Calculated properties

Q: What does r²SCAN give for monoclinic TlOs(SO4)2 (C2/m)?
A: The total magnetic moment per atom is 0.00 Bohr magnetons per atom.

Task: estimate the r2SCAN and r2SCAN+rVV10 result for CuPt-ordered In2AsP.
Answer: clamped-ion dielectric permittivity ε(∞) 11.1, ionic part of the relative permittivity 2.89, refraction index 3.33, birefringence magnitude 0.021, sub-bandgap reflectance 0.289 and electronic polarisability 19.7 Å³ per formula unit

Task: estimate the PBE0 result for alpha-Fe2O3 (R-3c).
Answer: m_spin(Fe) 3.93 μ_B
When Fe2O3 (R-3c) is measured, the ordered moment is 5 μB (α, corundum, for Fe, approximate, neutron diffraction).

Task: estimate the phonons at Γ and the response to a field (r2SCAN) result for aragonite CaCO3 (Pnma).
Answer: ε_static as supplied to AMSET 9.1 and effective polar optical phonon energy ħω_po 49 meV

Q: What does r2SCAN+rVV10 with HSE06 band edges give for NaCl-type KH(100) deposited on cubic Cu3NbS4(100)?
A: The band offset VBM(film) − VBM(substrate) is 0.432 eV and the band offset CBM(film) − CBM(substrate) is 2.36 eV.

Q: What does r2SCAN + SOC give for ScCo2NiC (P4/mmm)?
A: The orbital contribution to the C magnetic moment with spins oriented along the a axis is 0.002 μ_B.

Q: What does G₀W₀@r2SCAN, plus r2SCAN's shift by spin-orbit coupling give for orthorhombic ZnSb (Pbca) (on the r2SCAN structure)?
A: The calculated VBM–CBM gap is 0.55 eV.
When it is measured, the band gap is 0.5 eV (298 K).

Q: What does HSE give for trigonal LaB12H12 (P31c)?
A: The calculated minimum direct band gap is 0.51 eV.

Q: What does r²SCAN give for Mg2Pd2Si (C2/c)?
A: The CIE L* is 82, the a* (CIELAB colour) is -1, the CIELAB b* is 4 and the chroma in the CIE L*a*b* colour space is 4.

Q: What does r2SCAN+rVV10 give for cubic Cu3Au(111) grown on hexagonal TaB2(0001)?
A: The work of separation is 4.17 J/m2, the shortest nearest-neighbour distance across the interface is 2.57 Å and the contact potential difference Φ(film) − Φ(substrate) is 0.03 eV.

Task: estimate the r2SCAN + SOC result for cubic ScCoPdIn (F-43m).
Answer: magnetic anisotropy energy density -0.44 MJ/m³

Q: What does r²SCAN give for orthorhombic RbLaF4 (Pnma) (for T = 300 K)?
A: The single-grain lattice thermal conductivity κl (a axis, 100 nm grain) is 1.6 W/m·K, the lattice contribution to the thermal conductivity along b within one grain of size 100 nm is 2.4 W/m·K and the single-grain lattice thermal conductivity κl (c axis, 100 nm grain) is 1.1 W/m·K.

Q: What does r2SCAN+rVV10 give for the (111) surface of Ba3SrS4 (P4/mmm) (ending in BaS over SrS, from the bulk band edges)?
A: The surface electron affinity (EA) is 2.13 eV.

Task: estimate the r2SCAN+U shifted to the HSE06 gap result for monoclinic U2AmO6 (P2).
Answer: calculated absorption onset energy minus bandgap 0.10 eV, optical absorption edge at 10 μm⁻¹ (direct transitions only) 1.37 eV, α at 589 nm (direct transitions only) 17 per μm and maximum theoretical PV efficiency for a 0.5-micrometer-thick absorber (direct absorption only) 29.6 %

Task: estimate the r2SCAN+rVV10 result for r-BS (for T = 600 K).
Answer: frequency at 50% cumulative lattice thermal conductivity for 100 nm grains 190 1/cm and frequency at 90% cumulative lattice thermal conductivity for 100 nm grains 327 1/cm

Q: What does r2SCAN+rVV10 shifted to the HSE06 gap give for tetragonal Rb2PaI2Br4 (I4/mmm)?
A: The long-wavelength refractive index is 1.78, the clamped-ion dielectric permittivity ε(∞) is 3.16, the optical constant n at 589 nm is 1.81, the birefringence Δn at long wavelengths is 0.030, the double refraction for 589 nm light is 0.035 and the Abbe number (νd) is 34.

Task: estimate the r2SCAN+rVV10 result for Hg2TeO3 (Pma2).
Answer: crystal density 8.21 g/cm³
When Hg2TeO3 (Pma2) is measured, the density is 8.12 g/cm³ (magnolite, X-ray).

Q: What does r²SCAN give for trigonal Zr3Pd4In2 (P-3m1) (at 9 gigapascals)?
A: The average DOS within approximately ±0.2 eV of the Fermi level is 0.474 states/eV per atom.

Q: What does r²SCAN give for trigonal InGa2F9 (P321)?
A: The Vzz at the In nucleus is -6.83 ×10²¹ V/m², the In-site field-gradient asymmetry parameter is 0.00, the magnitude of e²qQ/h at the In site is 128 MHz, the highest-frequency In NQR line is 21.3 MHz, the Vzz at the Ga nucleus is -0.54 ×10²¹ V/m² and the Ga-site field-gradient asymmetry parameter is 0.00.

Task: estimate the r2SCAN+rVV10 result for tetragonal Tl2HgSnSe4 (I-42m).
Answer: K/μ 2.12, longitudinal sound velocity 2.56 km/s, S-wave velocity VS 1.38 km/s, average acoustic velocity 1.54 km/s, Debye temp. 151 K and minimum phonon thermal conductivity 0.32 W/m·K

Q: What does r2SCAN and HSE06 give for triclinic CuZn2WO6 (P1)?
A: The maximum thickness-shear electromechanical coupling coefficient k² is 8.5 %, the maximum effective transverse piezoelectric stress constant of a clamped thin film is 2.44 C/m² and the energy-harvesting figure of merit FOM_max is 27.8 GPa.

Task: estimate the HSE result for trigonal CsMgCrF6 (P312).
Answer: calculated minimum direct band gap 5.95 eV

Q: What does r2SCAN+rVV10 give for Im-3m Mo(110) on P63/mmc CaIn2P2(0001)?
A: The shortest nearest-neighbour distance across the interface is 2.77 Å and the interface dipole is 0.15 eV.

Task: estimate the r²SCAN result for tetragonal YSc4Pt5 (P4/mmm).
Answer: volume-specific absorption cross-section σ_abs/V of a small sphere in H₂O (400–700 nm) 32 μm²/μm³ and volume-specific absorption cross-section σ_abs/V of a small sphere in H₂O (700–1350 nm) 4.9 μm²/μm³

Q: What does r²SCAN give for tetragonal IrZnGa4 (I4/mcm)?
A: The average volume per atom is 16.4 Å³ per atom.

Task: estimate the r2SCAN+rVV10 result for tetragonal TeO2(101) grown on hexagonal AlN(10-10).
Answer: work of separation 1.80 J/m2, shortest nearest-neighbour distance across the interface 1.81 Å and interface dipole -0.804 eV

Q: What does r2SCAN+U shifted to the HSE06 gap give for tetragonal RaGdFe2O5 (P4/mmm)?
A: The long-wavelength refractive index is 2.64, the clamped-ion dielectric permittivity ε(∞) is 6.97, the birefringence Δn at long wavelengths is 1.015, the double refraction for 589 nm light is 1.879, the optical absorption edge at 1 μm⁻¹ (direct transitions only) is 1.52 eV and the calculated absorption onset energy minus bandgap is 0.03 eV.

Task: estimate the r2SCAN + SOC result for trigonal BiPdSbO6 (P312) (remark: The undoped crystal's own electrons and holes change the coefficient by 10 μV/K or more up to 10¹⁹ per cm³ at 900 K, and the second set's often at heavier doping and lower temperature too. Those values hang on the gap, and on giving electrons and holes the same relaxation time. r2SCAN usually makes a gap too narrow. HSE06 gives these bands a gap of 1.62 eV).
Answer: intrinsic σ/τ at 600 K 0.00083 ×10¹⁸ per Ω m s and intrinsic σ/τ at 900 K 0.030 ×10¹⁸ per Ω m s

Task: estimate the r2SCAN+rVV10 result for tetragonal MgAs4(100) grown on tetragonal CdZnTe2(100) [zincblende (110)].
Answer: work of separation 0.27 J/m2, shortest nearest-neighbour distance across the interface 2.68 Å and interface dipole -0.40 eV

Task: estimate the r2SCAN+rVV10 result for triclinic CsAg2OsBr8 (P-1).
Answer: D(EF) with spin-orbit interaction 0.41 per eV per atom

Q: What does r²SCAN give for trigonal Cs2PdC2 (P-3m1)?
A: The shear elastic modulus is 12.3 GPa, the elastic modulus is 32.7 GPa, the Poisson ratio is 0.33, the crystal density is 4.46 g/cm³, the bulk modulus (K) is 24.5 GPa and the Ranganathan–Ostoja-Starzewski anisotropy index is 12.

Task: estimate the DD-PBE0 result for cubic KNbO3 (Pm-3m).
Answer: calculated VBM–CBM gap 2.73 eV